Simulation summary

(11-20) 2H-gallium antimonide surface, GaSb termination above GaSb, from the bulk band edges by hybrid DFT (HSE06) -> surface ionisation energy 4.60 eV [expt.: GaSb (F-43m): surface ionisation energy 4.8 eV (photoemission threshold)]
CsMgPdF6 (Imma, No. 74) by DFT (r2SCAN) -> average electron effective mass 6.60 m₀
SiGe3O8 (P2, No. 3) by DFT (PBEsol) -> orientationally averaged electronic relative permittivity εr,∞ 4.288, static refractive index n(0) averaged over directions 2.071
Zr6NiGa2 (P-62m, No. 189) by DFT (r2SCAN) -> heat of formation -0.45 eV per atom
C15b LaMgNi4 by DFT (r2SCAN) -> La 5d orbital occupancy per atom 3.1, occupied La 5d band centre relative to EF -2.61 eV, La 4f orbital occupancy per atom 0.3, occupied La 4f band centre relative to EF -1.67 eV, Ni 3d orbital occupancy per atom 8.9, occupied Ni 3d band centre relative to EF -1.66 eV
LiY2CuSe4 (R3m, No. 160) by DFT (r2SCAN) -> theoretical Eg 1.46 eV
CoAu5Zn6 (C2/m, No. 12) by DFT (r2SCAN) -> D(EF) 0.21 per eV per atom
Sc2FeIn8 (P4/mmm, No. 123) by r²SCAN + spin-orbit coupling -> MAE density -0.52 MJ/m³, magnetic anisotropy energy (MAE) -0.78 meV per magnetic atom
InIrSe3 (C2/m, No. 12), at T = 600 K by DFT (r2SCAN) -> phonon frequency below which 50% of the heat is carried for a grain size of 100 nm 44 cm-1, phonon frequency below which 90% of the heat is carried for a grain size of 100 nm 101 cm-1
thorium ditelluride (P-62m, No. 189) by DFT (PBEsol) -> V/N 30.0 Å3/atom
amorphous scandium-oxygen (40 at.% Sc and 60 at.% O), interstitial F, site-to-site average by hybrid DFT (HSE06) (remark: this method missed its lab check; a learned potential made the glass; only 1 of 6 sites gave a value) -> Et − EV, vertical transition -1 → 0 0.11 eV, vertical trap depth below the conduction band edge for q = -1 → 0 5.40 eV
NiPd2Cu (P4/mmm) by DFT (PBEsol) -> highest magnetic moment on any atom 0.65 μB, saturation magnetic polarisation Js 0.22 T, magnitude of the spin polarisation P at the Fermi energy 27 %, energy of the lowest non-ferromagnetic order relative to the ferromagnetic state 18 meV per magnetic atom
Zr3Co2RuGa3 (P-62m, No. 189) by DFT (r2SCAN) -> mean ε2 over 800–2500 nm (interband only, no Drude term) 27
LiCoNiGe (F-43m, No. 216) by HISS -> V/N 10.5 Å3/atom
TiNb6In (Pm-3, No. 200) by DFT (r2SCAN) -> elastic stiffness C11 238 GPa, elastic stiffness C12 125 GPa, elastic stiffness C44 47.8 GPa
(110) MnCo2Al surface (Fm-3m, No. 225), d_slab = 6.0 Å by hybrid DFT (HSE06) -> theoretical Eg 0.00 eV
Ta2NiP (Amm2) by DFT (r2SCAN) -> Ni–P nearest-neighbor distance 2.17 angstrom, Ta–Ni nearest-neighbor distance 2.59 angstrom, Ta–P nearest-neighbor distance 2.59 angstrom
Sr8TiRuO12 (R-3, No. 148) by MACE-MPA-0 (machine-learned potential) (remark: without LO-TO splitting) -> ω_max(Γ) 559 cm-1
ZrN (P63/mmc) by DFT (PBEsol) (remark: without LO-TO splitting) -> ω_max(Γ) 640 cm-1
Ga2SbP (P-4m2, No. 115) by r²SCAN+rVV10 -> per-axis rms displacement of Ga atoms from equilibrium at 298 K 0.095 angstrom, per-axis rms displacement of Sb atoms from equilibrium at 298 K 0.089 angstrom, per-axis rms displacement of P atoms from equilibrium at 298 K 0.087 angstrom
LaTiPt2Cu (I-4m2, No. 119) by DFT (r2SCAN) -> lightness (L*) 76, CIE 1976 a* coordinate -1, b* value -1, CIE 1976 a,b chroma 1
MgCuAs (P4/nmm, No. 129), C replacing As, growth conditions most conducive to defect formation by r²SCAN with HSE06 band edges -> formation energy with the Fermi level at midgap 3.33 eV
β-indium monoselenide, Li replacing In by the study of a defect in DD-RSH-CAM (with r²SCAN+rVV10's lattice and size correction) -> DD-RSH-CAM acceptor ionisation energy of the defect, measured from the valence band edge 1.28 eV, deepest defect level from the nearest band edge (DD-RSH-CAM) 0.27 eV
chalcopyrite zinc tin arsenide, neutral vacancy on the As sublattice, As-rich growth conditions by r²SCAN+rVV10 -> unrelaxed formation energy E_f 2.79 eV, change in total magnetic moment 0.8 μB